tetragonal rutile vanadium dioxide
functional: r2SCAN meta-GGA
shear modulus: 121 GPa
elastic modulus (E): 312 GPa

Na3Bi2MnSe6 (P-1, triclinic)
functional: r2SCAN+rVV10 shifted to the HSE06 gap
calculated E_onset − E_g: 0.23 eV
absorption coefficient at 589 nm from direct transitions: 7.8 per μm
ideal solar conversion efficiency of a 0.5 micron thick PV cell without phonon-assisted absorption: 5.9 %

Zr4AlN3 (Pm-3m)
functional: MACE-MPA-0 (machine-learned potential)
remark: without LO-TO splitting
highest optical phonon frequency at Γ: 527 cm^-1

TlCuAlF6 (C2, monoclinic)
functional: r2SCAN+U
volume per atom: 15.5 Å³/atom

Ti2V2Ni (I4/mmm)
functional: r2SCAN meta-GGA
CIE L*: 79
CIELAB a*: 2
CIE 1976 b* coordinate: 5
chroma (C*_ab): 5

B3 magnesium sulphide, positive charge carriers (holes)
functional: HSE06 + spin-orbit coupling
absolute Seebeck coefficient S(T = 900 K) at doping level N = 1e+18 cm⁻³: 849 μV K⁻¹
absolute Seebeck coefficient S(T = 900 K) at doping level N = 1e+19 cm⁻³: 651 μV K⁻¹
absolute Seebeck coefficient S(T = 900 K) at doping level N = 1e+20 cm⁻³: 453 μV K⁻¹
absolute Seebeck coefficient S(T = 900 K) at doping level N = 1e+21 cm⁻³: 260 μV K⁻¹

Sr3CaPa2N6 (C2/m)
functional: r2SCAN meta-GGA
hole effective mass along a: 0.88 m_e
hole effective mass along the b axis: 5.2 m_e

Cu2GaAlSe4 (C2)
functional: HSE06 hybrid DFT
calculated bandgap energy: 1.81 eV
expt.: CuAl0.5Ga0.5Se2 (alloy): band gap 2.21 eV (single crystal, 10 K, from A exciton series, wavelength-modulated reflectivity)

Sc3Cu2Zn3 (P-62m), Ga substituting for Zn, 1 in 9
functional: MACE-MPA-0 (machine-learned potential)
ΔE_sub: -0.51 eV

Hf4Zr2FeAs2 (Amm2, orthorhombic), uniaxial ε_[010] = -3%, ε_⊥ = 0
functional: r2SCAN meta-GGA
DOS near E_F (about ±0.2 eV): 0.829 states/eV per atom
strain energy E_s: 13.08 meV atom⁻¹
applied uniaxial stress (σ > 0 for tension): -7.373 GPa

Na2FeOsO6 (P21/c, monoclinic)
functional: the RPA on formation and cohesion (on r2SCAN's orbitals)
cohesive energy in the random-phase approximation: 4.42 eV/atom

AuPd2CuSn2 (P3m1, trigonal), uniaxially strained by +0.5% along [1-100]
functional: GAM
volume per atom: 17.8 Å³/atom

Tl6SBr4 (P4/mnc)
functional: r2SCAN+rVV10
lattice vibrational free energy at 50 K: 9 meV atom⁻¹
lattice vibrational free energy at 100 K: -3 meV atom⁻¹
lattice vibrational free energy at 200 K: -45 meV atom⁻¹
lattice vibrational free energy at 298 K: -98 meV atom⁻¹
lattice vibrational free energy at 600 K: -307 meV atom⁻¹
lattice vibrational free energy at 1000 K: -643 meV atom⁻¹

orthorhombic cesium perrhenate
functional: r2SCAN meta-GGA
highest polar LO phonon frequency: 1002 cm^-1

NiGeAs (Pmn21, orthorhombic)
functional: r2SCAN meta-GGA
volume-normalized absorption cross section of a small nanosphere in water (400–700 nm): 7.8 μm²/μm³
volume-normalized absorption cross section of a small nanosphere in water (700–1350 nm): 3.6 μm²/μm³

Ti2Ni (I4/mmm)
functional: DFT (PBEsol)
DOS near E_F (about ±0.4 eV): 0.866 states/eV per atom

HfSe2(0001) (P-3m1) grown on SrGeTeO6(0001) (P312)
functional: r2SCAN+rVV10 with HSE06 band edges
barrier height for holes going from the film to the substrate: 0.30 eV
barrier height for electrons going from the substrate to the film: -3.95 eV

SmHgW2O8 (P-1, triclinic)
functional: DD-r2SCANH
remark: 4f levels left out
E_g^dir − E_g (DD-r2SCANH): 0.33 eV

brookite titania
functional: HSE06 hybrid DFT
calculated minimum direct band gap: 3.87 eV
calculated band gap with SOC: 3.87 eV
expt.: band gap 3.13 eV (brookite), band gap 3.2 eV (brookite, direct)

3C-SiC(100)/Ru2Si interface
functional: r2SCAN with HSE06 band edges
remark: this method failed its lab check
electron barrier height: 0.66 eV
hole barrier height: 1.57 eV

VFe3Pt12 (P4/mmm, tetragonal)
functional: r2SCAN + spin-orbit coupling
μ_orb of V (spins ∥ c): 0.099 μB
m_L(V) with spins along the a direction: 0.075 μB

Ca4SiP4 (P42/nmc)
functional: r2SCAN meta-GGA
root-mean-square displacement of Ca along one axis at 298 K: 0.098 Å
root-mean-square displacement of Si along one axis at 298 K: 0.080 Å
root-mean-square displacement of P along one axis at 298 K: 0.090 Å

Ti9Ru15Ge8 (P42/nnm, tetragonal)
functional: r2SCAN meta-GGA
calculated bandgap energy: 0.00 eV

V3Se (Pm-3n, cubic), in the unit cell of Nb3Se
functional: HSE06 hybrid DFT
lowest zone-centre optic mode frequency (negative when imaginary): -245.2 cm^-1